Simulation summary

| Crystal | Symmetry | Method | Result |
|---|---|---|---|
| BaNbO2N | P4/mmm | r2SCAN+SOC | SOC-induced valence-band spin splitting 0.00 meV; valence-band spin-splitting coefficient α 0.00 eV Å; spin splitting Δ$_{CB}$ 0.00 meV; linear spin-splitting coefficient of the conduction band 0.00 eV Å |
| AlLiRb$_2$Sb$_2$ | Ibam | r2SCAN+SOC | SOC-induced valence-band spin splitting 0.00 meV; valence-band spin-splitting coefficient α 0.00 eV Å; spin splitting Δ$_{CB}$ 0.00 meV; linear spin-splitting coefficient of the conduction band 0.00 eV Å |
| schaurteite (Ca$_3$Ge(SO$_4$)$_2$(OH)$_6$·3H$_2$O) | - | r2SCAN+SOC | SOC-induced valence-band spin splitting 0.00 meV; valence-band spin-splitting coefficient α 0.00 eV Å; spin splitting Δ$_{CB}$ 0.00 meV; linear spin-splitting coefficient of the conduction band 0.00 eV Å |
| InY$_3$Li$_4$S$_8$ | R-3m | r2SCAN+SOC | SOC-induced valence-band spin splitting 0.00 meV; valence-band spin-splitting coefficient α 0.00 eV Å; spin splitting Δ$_{CB}$ 0.00 meV; linear spin-splitting coefficient of the conduction band 0.00 eV Å |
| Pb$_2$NaICl$_4$ | C2/m | r2SCAN+SOC | SOC-induced valence-band spin splitting 0.00 meV; valence-band spin-splitting coefficient α 0.00 eV Å; spin splitting Δ$_{CB}$ 0.00 meV; linear spin-splitting coefficient of the conduction band 0.00 eV Å |
| Cr$_2$InKO$_8$ | R-3 | r2SCAN+SOC | SOC-induced valence-band spin splitting 0.00 meV; valence-band spin-splitting coefficient α 0.00 eV Å; spin splitting Δ$_{CB}$ 0.00 meV; linear spin-splitting coefficient of the conduction band 0.00 eV Å |
| Nb$_2$SiTe$_4$ | P2$_1$/c | r2SCAN+SOC | SOC-induced valence-band spin splitting 0.00 meV; valence-band spin-splitting coefficient α 0.00 eV Å; spin splitting Δ$_{CB}$ 0.00 meV; linear spin-splitting coefficient of the conduction band 0.00 eV Å |
| qtz-C$_8$H$_4$F$_6$N$_4$Zn | - | r2SCAN+SOC | SOC-induced valence-band spin splitting 0.00 meV; spin splitting Δ$_{CB}$ 0.00 meV |